First-principles data

the strontium ytterbium zinc oxide SrYbZn2O4 in P21/c was studied in r²SCAN (remark: the magnetic order is undecided), where its highest magnetic moment on any atom equals 0.22 μB, its volume magnetization μ_0M equals 0.02 T and its FM stabilisation energy against the most favourable competing order equals 0.0 meV per magnetic atom. Within r2SCAN+U, the strontium manganese tungsten oxide SrMnWO6 in P312 (remark: the magnetic order is undecided) is found to have a highest magnetic moment on any atom of 2.63 μB, a volume magnetization μ_0M of 0.29 T and a FM stabilisation energy against the most favourable competing order of 0.0 meV per magnetic atom. Within HSE, the magnesium zinc nickel oxide Mg7Zn3Ni5O15 in Imm2 is found to have a highest magnetic moment on any atom of 1.68 μB and a volume magnetization μ_0M of 0.00 T. Within GGA-PBEsol, the magnesium vanadium nitride MgVN2 in R-3m (remark: the magnetic order is undecided) is found to have a highest magnetic moment on any atom of 0.27 μB, a volume magnetization μ_0M of 0.11 T, a magnitude of the spin polarisation P at the Fermi energy of 32 % and a FM stabilisation energy against the most favourable competing order of 1 meV per magnetic atom.